DFT results

[DFT-LDA] HfTiN2 [P4/mmm, no. 123]: volume of the conventional unit cell = 40.97 Å³, number of formula units Z = 1
[r2SCAN meta-GGA] La5AuZn2 [I4/mcm]: unit cell volume (Z = 4) = 945.6 Å³
[DFT (PBE)] SrMgSi [Pnma]: volume of the conventional unit cell = 305.9 Å³, number of atoms in the cell = 12
[r2SCAN meta-GGA] Ba2BO3Br [P-3m1, no. 164]: cell volume V (Z = 2) = 293.3 Å³
[r2SCAN meta-GGA] La2Ni15Al2 [R-3m]: unit cell volume (hexagonal axes) = 744.4 Å³, number of formula units Z = 3, volume per atom = 13.06 Å³
[DFT-LDA] brucite Mg(OH)2 [P-3m1, no. 164]: volume of the unit cell = 36.95 Å³, number of atoms in the cell = 5, volume per atom = 7.390 Å³
[PBE+D3(BJ)] Sb4S3Te3 [P2/m]: unit cell volume (10 atoms) = 275.4 Å³
[DFT (PBE)] MgCd3S4 [Amm2, no. 38]: volume of the conventional unit cell = 402.3 Å³, number of atoms in the cell = 16
[r²SCAN+D3] bcc Fe: unit cell volume (2 atoms) = 23.28 Å³, volume per atom = 11.64 Å³
[PET-MAD-S 1.6 (machine-learned potential)] GaAl2Sb3 [P3m1, no. 156]: conventional cell volume (Z = 1) = 176.0 Å³
[DFT-LDA] Sc4BiTe3 [Cmmm]: unit-cell volume = 387.8 Å³, number of formula units Z = 2, volume per atom = 24.24 Å³
[r2SCAN meta-GGA] Y3RuO6 [R-3, no. 148]: unit cell volume (hexagonal axes) = 781.2 Å³, number of atoms in the cell = 60, volume per atom = 13.02 Å³
[DFT (PBEsol)] LiBaOH [P4/nmm]: unit cell volume = 113.0 Å³, number of atoms in the cell = 8
[HSE06 hybrid DFT] Al3O3N [R-3m, no. 166]: unit-cell volume (hexagonal axes) = 379.7 Å³, number of atoms in the cell = 42
[r²SCAN+rVV10] K2W3Mo3Te6 [P21/m]: volume of the unit cell = 1057 Å³, number of formula units Z = 2, volume per atom = 37.74 Å³
[r2SCAN meta-GGA] Cs2Ba5Nb6O21 [R-3m, no. 166]: cell volume (hexagonal axes, Z = 3) = 1588 Å³
[r2SCAN meta-GGA] BaY2PdO5 [P4/mbm, no. 127]: cell volume V = 249.5 Å³, number of formula units Z = 2, volume per atom = 13.86 Å³
[DFT (PBE)] B2 RuAl [Pm-3m, no. 221]: conventional cell volume (Z = 1) = 27.11 Å³, volume per atom = 13.55 Å³
[r2SCAN meta-GGA] Li2AgPS4 [Pmn2_1, no. 31]: unit-cell volume = 321.4 Å³, number of atoms in the cell = 16, volume per atom = 20.09 Å³
[DFT (PBEsol)] anglesite (PbSO4): conventional cell volume = 316.8 Å³, number of atoms in the cell = 24
[PET-MAD-S 1.6 (machine-learned potential)] Cu2InGaS4 [I-4]: volume of the conventional unit cell = 318.6 Å³, number of atoms in the cell = 16
[r2SCAN meta-GGA] MgNiAl5 [P4/mmm, no. 123]: conventional cell volume (7 atoms) = 112.7 Å³
[r2SCAN meta-GGA] Ti2NbB4 [Imm2, no. 44]: volume of the unit cell = 139.0 Å³, number of atoms in the cell = 14, volume per atom = 9.930 Å³
[DFT (PBE)] Ru2IrCo [I4/mmm, no. 139]: unit cell volume = 105.4 Å³, number of formula units Z = 2, volume per atom = 13.18 Å³
[r2SCAN meta-GGA] KAuO [I4/mmm, no. 139]: unit cell volume = 519.6 Å³, number of formula units Z = 8
[DFT (PBEsol)] Ni4Cu5 [I4/mmm, no. 139]: unit cell volume (18 atoms) = 195.0 Å³
[r2SCAN meta-GGA] rhombohedral K2Sn2O3 [R-3m]: unit cell volume (hexagonal axes, Z = 3) = 446.7 Å³, volume per atom = 21.27 Å³
[MACE-MPA-0 (machine-learned potential)] CuAu2Zn [P4/mmm, no. 123]: unit cell volume = 62.21 Å³, number of atoms in the cell = 4
[PET-OMat-S (machine-learned potential)] inverse spinel Mg2SnO4 [Imma, no. 74]: volume of the conventional unit cell (28 atoms) = 335.5 Å³
[r²SCAN+rVV10] TlAuBr4 [C2/c, no. 15]: unit cell volume = 745.0 Å³, number of formula units Z = 4
[r2SCAN meta-GGA] Heusler Ni2MnSb [Fm-3m]: volume of the unit cell = 219.2 Å³, number of formula units Z = 4
[PET-OMAD-S (machine-learned potential)] Ge5S4Te [C2/m, no. 12]: unit cell volume = 408.9 Å³, number of formula units Z = 2